LaTlSe2 (space group No. 194) by r2SCAN+rVV10 → volume per atom 32 Å^3/atom
PdCa2O3 (space group No. 71) by DFT (PBEsol) → wavenumber of the lowest-lying optical phonon at the Brillouin zone centre (negative if imaginary) -189.0 cm^-1
beta-sodium ferrite, transition: Néel by PBE force theorem, mean field → MFA Néel temperature from force-theorem Jij 2240 K
Sn2Ni2Cu3Ag (space group No. 25), +1.5% strain along the [100] axis, no transverse cell relaxation by DFT (PBEsol) → electronic density of states near the Fermi level (within about 0.2 eV) 0.460 states/eV per atom, energy relative to the unstrained structure 1.727 meV atom⁻¹, uniaxial stress (tension positive) 2.784 GPa
Rb3(SeO4)F (space group P-43m) by r2SCAN meta-GGA → theoretical band gap 4.8 eV
HfAl2SrO6 (space group No. 44), +3% biaxial strain parallel to (100), zero out-of-plane strain by vdW-DF2 → theoretical lowest direct band-gap energy E_dir 4.085 eV
AlScN2 (space group No. 156) by r2SCAN meta-GGA → CBM effective mass 1.12 m0
PbPdTh (space group No. 189) by r2SCAN meta-GGA → E_f -0.7 eV atom⁻¹
TaWSi4 (space group P4/mmm) by DFT (PBEsol) → unit-cell parameter a 3.225 angstrom, lattice parameter c 7.988 angstrom, density ρ 9.536 g/cc, mean nearest-neighbour (NN) spacing 2.630 angstrom
ScHfNi (space group Fmmm) by DFT (PBE) → theoretical band gap 0.0 eV
YB6 (yttrium hexaboride) (space group No. 221), keeping the LaB6 lattice by AM05 → electronic density of states near the Fermi level (within about 0.2 eV) 0.125 states/eV per atom
cesium silver antimony chloride double perovskite (space group No. 225) by PW91 → CBM effective mass 0.35 m0